Simulation summary

GeO2N in #6 was studied in r2SCAN and r2SCAN+rVV10, where its maximum Pockels coefficient r_max equals 1.16 pm/V, its (n³r)_max equals 5.02 pm/V and its maximum electro-optic figure of merit n³r/ε (ε along the field) equals 1.18 pm/V.

Within r2SCAN meta-GGA, Ba3Bi2InO9 in #164 is found to have a Re(ε) at 633 nm of 2.5 and an ε_2 at 633 nm of 1.3.

Ba2U3S8 in #12 was studied in r2SCAN+rVV10, where its number of electrons in occupied 5p states per Ba atom equals 6.0, its occupied Ba 5p band centre relative to E_F equals -13.36 eV, its number of electrons in occupied 6d states per U atom equals 2.3, its number of electrons in occupied 5f states per U atom equals 2.9, its occupied U 5f band centre relative to E_F equals -1.07 eV and its number of electrons in occupied 3p states per S atom equals 4.7.

Within HSE06 hybrid DFT, BaCoP2O7 in #14 is found to have a largest magnitude of the magnetisation integrated over one Co-centred atomic sphere of 2.61 μ_B.

TiP2S6 in #146 was studied in r2SCAN and r2SCAN+rVV10, where its static ε_r equals 12.1.

In2Te3 in Cc was studied in HSE06 + SOC, where its S (undoped, highest-σ direction, 600 K) equals -233 μV/K, its S (undoped, highest-σ direction, 900 K) equals -97 μV/K, its zero-doping Seebeck coefficient at 600 K in the second most conductive principal direction equals -633 μV/K, its zero-doping Seebeck coefficient at 900 K in the second most conductive principal direction equals -418 μV/K, its intrinsic thermopower along the third most conductive direction at 600 K equals -760 μV/K and its intrinsic thermopower along the third most conductive direction at 900 K equals -560 μV/K.

CsCl-type TiRh(1 1 0) surface (TiRh-terminated, with TiRh beneath) was studied in r2SCAN meta-GGA, where its mean in-plane tensile surface stress equals 3.4 N/m.

Within r2SCAN meta-GGA, Ir3NiAu in P2/c (2 + 2 superlattice) is found to have a volume per atom of 14.3 Å3/atom.

In3AlP4 in P-43m was studied in r2SCAN meta-GGA, where its volume per atom equals 24.3 Å3/atom.

Within r2SCAN+rVV10, Sb3O2F5 in P2/c is found to have a mean Bader charge on antimony atoms of 2.14 e, a mean Bader charge on oxygen atoms of -1.28 e and a mean Bader charge on fluorine atoms of -0.77 e.

Within r2SCAN meta-GGA, ZnS2O7 (zinc pyrosulfate) in #2 is found to have a mean Zn Bader volume of 8.5 Å³, a mean S Bader volume of 3.7 Å³ and a mean O Bader volume of 15.4 Å³.

Within r2SCAN+U and HSE06, LiNiAsO4 in Pnma is found to have a wavenumber ν̃ of the most intense IR line of 755 cm^-1, a maximum IR mode intensity of 491 km/mol, an infrared intensity sum of 3459 km/mol and a highest infrared-active longitudinal optical mode frequency of 908 cm^-1.

Within r2SCAN+rVV10 with HSE06 band edges, the MgPSe3(0001) [R-3]/GaN(111)A [F-43m] heterojunction is found to have a valence-band offset (MgPSe3 minus GaN) of 1.49 eV and a conduction-band offset (MgPSe3 minus GaN) of 1.49 eV.

Within r2SCAN meta-GGA, FeNiGa2 in #123 is found to have a formation energy per atom of -0.21 eV atom⁻¹.

BaInO3 in #221 was studied in r2SCAN meta-GGA, where its spontaneous magnetization equals 0.15 T and its DOS spin polarization at E_F equals -100 %.

Within r2SCAN+D4, ordered Mg0.25Cd0.75O in #65 (atomic ordering with P2/m symmetry) is found to have a calculated band gap of 0.53 eV.